DFT results

Ba2ZnAl7 [P-4m2] was studied in SevenNet-0 (machine-learned potential), where its c44 equals 11.22 GPa, its polycrystalline Poisson's ratio ν (Hill average) equals 0.377, its polycrystalline longitudinal sound velocity equals 3.999 km s⁻¹, its shear sound speed (polycrystalline) equals 1.780 km s⁻¹ and its Θ_D (elastic) equals 208.1 K.

MgScPt2Ga2 [P-3m1] was studied in PET-MAD-S 1.6 (machine-learned potential), where its c44 equals 35.23 GPa, its polycrystalline Poisson's ratio ν (Hill average) equals 0.324, its polycrystalline longitudinal sound velocity equals 4.147 km s⁻¹, its shear sound speed (polycrystalline) equals 2.117 km s⁻¹ and its Θ_D (elastic) equals 276.9 K.

Nb2WSi3C6 [P3m1] was studied in PET-OMAD-S (machine-learned potential), where its c44 equals 23.05 GPa and its polycrystalline Poisson's ratio ν (Hill average) equals 0.372.

Within MACE-MPA-0 (machine-learned potential), SrTlB2O6 [R-3] is found to have a c44 of 25.67 GPa, a polycrystalline Poisson's ratio ν (Hill average) of 0.346, a polycrystalline longitudinal sound velocity of 4.583 km s⁻¹, a shear sound speed (polycrystalline) of 2.223 km s⁻¹ and a Θ_D (elastic) of 311.8 K.

Within revTPSS, body-centered cubic Na (remark: from a calculation that gave no moduli) is found to have a c44 of 5.9 GPa and a c66 of 5.9 GPa. In the lab, Na (Im-3m) shows a C44 of 4.19 GPa (single crystal, 299 K, adiabatic).

Within PET-MAD-S 1.6 (machine-learned potential), Ti2Ru3RhAl2 [I-4m2] is found to have a c44 of 90.36 GPa, a polycrystalline Poisson's ratio ν (Hill average) of 0.260, a polycrystalline longitudinal sound velocity of 6.311 km s⁻¹, a shear sound speed (polycrystalline) of 3.594 km s⁻¹ and a Θ_D (elastic) of 494.9 K.

Within PET-OMAD-S (machine-learned potential), LaAg2Al3 [P6/mmm] is found to have a c44 of 43.58 GPa, a polycrystalline Poisson's ratio ν (Hill average) of 0.265, a polycrystalline longitudinal sound velocity of 4.801 km s⁻¹, a shear sound speed (polycrystalline) of 2.714 km s⁻¹ and a Θ_D (elastic) of 334.6 K.

Within PET-MAD-S 1.6 (machine-learned potential), Pb3SnSe2Te2 [R3m] is found to have a c44 of 32.45 GPa, a polycrystalline Poisson's ratio ν (Hill average) of 0.285, a polycrystalline longitudinal sound velocity of 3.012 km s⁻¹, a shear sound speed (polycrystalline) of 1.652 km s⁻¹ and a Θ_D (elastic) of 173.0 K.